DFT results

compound	method	Gibbs free energy of grain boundary segregation [eV]	segregation energy at the most favorable site [eV]	volume change per solute atom [Å³]
Re in the Rh matrix (T = 500 K)	r2SCAN meta-GGA	-0.156	-0.154	0.686